crystal & space group & theory & remark & magnetic moment [μB/formula unit] \\
\hline
wurtzite AlAs & P6$_{3}$mc, no. 186 & r²SCAN & - & 0.00 \\
CaLuNi2Ge4 & Amm2 & r²SCAN & - & 0.00 \\
Ba2AcZr3AsO8 & P4mm & r²SCAN & - & 0.00 \\
monoclinic Li$_{3}$InCl$_{6}$ & - & GGA-PBEsol & - & 0.00 \\
K30CdO16 & Fmmm & r²SCAN & - & 0.00 \\
intermetallic MnFe$_{8}$Pt$_{3}$Pd$_{4}$ & P4mm, no. 99 & r²SCAN & another spin order may be lower & 30.86 \\
La2CuSiN4 & C2/m & r²SCAN & - & 0.00 \\
intermetallic NaEuTl$_{2}$ & P4/mmm, no. 123 & GGA-PBE & another spin order may be lower & 7.10 \\
intermetallic FeBe$_{3}$ & Pmmn, no. 59 & GGA-PBEsol & - & 0.00 \\
Ce2AmO6 & P-3m1 & r²SCAN & - & 5.00 \\
KNaNiF4 & Fmm2 & r²SCAN & - & 0.00 \\
Co2PtNiAl2 & P4mm & LAK & another spin order may be lower & 2.64 \\
Zn$_{3}$SeS$_{2}$ & Cc, no. 9 & r²SCAN+rVV10 & - & 0.00 \\
MgSi10N14 & P21/m & r²SCAN & - & 0.00 \\
Pt$_{2}$V$_{2}$O$_{7}$ (platinum vanadium oxide) & Fd$\bar{3}$m, no. 227 & PBE+U & another spin order may be lower & 4.00 \\
Rb$_{3}$CoO$_{3}$ (rubidium cobalt oxide) & P2$_{1}$/c, no. 14 & r²SCAN & - & 0.00 \\